Computed values

Y₄CoSi₂ (space group #12) | r2SCAN meta-GGA | magnetic moment: 0.64 μB per formula unit
La₂Cu₂Pb (space group #127) | r2SCAN meta-GGA | net magnetisation: 0.00 μB per formula unit
Y₃PtAl₃Ge₂ (space group #189) | r2SCAN meta-GGA | total magnetic moment: 0.00 μB per formula unit
La₂YMg₂ (space group #166) | r2SCAN meta-GGA | magnetic moment: 0.00 μB per formula unit
PuFe2AsN (space group Cmcm) | r2SCAN meta-GGA | net magnetisation: 1.12 μB per formula unit
NiSnCl₆ (space group #146) | r²SCAN0 (remark: another spin order may be lower) | total magnetic moment: 2.0 μB per formula unit
CoPtAl₂ (space group #4) | DFT-LDA | total spin moment per formula unit: 0.00 μB
SnO(SeO₄) (space group #15) | r²SCAN+rVV10 | magnetic moment per formula unit: 0.00 μB
Ru₄Rh₃ (space group #164) | r2SCAN meta-GGA | M_tot per f.u.: 0.00 μB
Na6TeO6 (space group P21/c) | r2SCAN meta-GGA | net magnetic moment: 0.00 μB/formula unit
AgBiCoF₆ (space group #163) | r²SCAN+U | net magnetisation: 0.00 μB per formula unit
YTi₆Cl₁₆ (space group #164) | r²SCAN+rVV10 (remark: the magnetic order is undecided) | total spin moment: 1.00 μB per formula unit
Pt4AsTe2 (space group R3m) | r²SCAN+D4 | total spin moment: 0.00 μB/formula unit
alpha-TiAu | r2SCAN meta-GGA | magnetic moment: 0.00 μB/formula unit
CuAgCr₂Ti₂S₈ (space group #44) | r2SCAN meta-GGA (remark: another spin order may be lower) | magnetic moment per formula unit: 5.98 μB
Fe₂Co₂PdNi₃ (space group #25) | MS2 (remark: another spin order may be lower) | total magnetic moment: 11.50 μB/formula unit
SrB₂O₄ (space group #60) | r²SCAN+rVV10 | net moment: 0.00 μB/formula unit
Li3Mn5Tl4O12 (space group C2/m) | r2SCAN meta-GGA (remark: another spin order may be lower) | magnetic moment per formula unit: 4.90 μB
Ti₄CN₃ (space group #38) | HSE06 hybrid DFT (remark: another spin order may be lower) | total magnetic moment per formula unit: 2.10 μB
FeCo2Sn3 (space group Cmmm) | AM05 (remark: other calculations of this phase find no net moment) | net moment: 1.54 μB/formula unit
KCu₃Ni₃In(P₂O₇)₄ (space group #3) | r²SCAN+U | net magnetic moment: 0.00 μB/formula unit
MoCrC₂ (space group #187) | DFT (PBE) | net magnetisation: 0.00 μB per formula unit
Ca₄Ni₃FeO₈ (space group #166) | r²SCAN+U | net magnetic moment: 0.00 μB per formula unit
Hg₂Zn₃O₅ (space group #4) | r²SCAN+rVV10 | magnetic moment: 0.00 μB/formula unit
Ba2Ga2H9F (space group R3) | r2SCAN meta-GGA | total spin moment per formula unit: 0.00 μB
AgInTeSe (space group I212121) | r²SCAN+rVV10 | M_tot per f.u.: 0.00 μB
Cs3VO4 (space group I-43m) | r2SCAN meta-GGA | total magnetic moment: 0.00 μB/formula unit
Re3P (space group I-42m) | DFT (PBE) | net magnetisation: 0.00 μB per formula unit
Na₂CaCdSb₂ (space group #26) | r2SCAN meta-GGA | magnetic moment: 0.00 μB per formula unit
Sn₂GeS₄ (space group #9) | r2SCAN meta-GGA | total spin moment: 0.00 μB per formula unit
Ni₃Mn₅O₁₂ (space group #146) | r²SCAN+U | net moment per formula unit: 11.0 μB
KPt4B4 (space group I4/m) | DFT (PBE) | total magnetic moment: 0.00 μB per formula unit